Computed values

| Formula | Symmetry | Case | Theory | Remark | Result |
|---|---|---|---|---|---|
| KI | - | I migration by the vacancy mechanism, rock-salt, charge +1 | HSE06 | - | migration barrier for a nearest-neighbor hop of 5.02 Å 0.62 eV |
| WS2 | P63/mmc | Pd migration by the interstitial mechanism, bulk 2H, charge 0 | HSE06 | - | migration barrier within the (0 0 1) plane 0.59 eV |
| O2Ti | P42/mnm, no. 136 | As interstitial migration, rutile, q=+5 | HSE06 | The test that the top is a first-order saddle didn't settle | migration energy barrier along the [0 0 1] direction 0.59 eV |
| BrRb | - | migration of the Rb vacancy, rock-salt, q=-1 | CCSD(T) embedded in RPA+ | - | migration barrier for a nearest-neighbor hop of 4.90 Å 0.67 eV |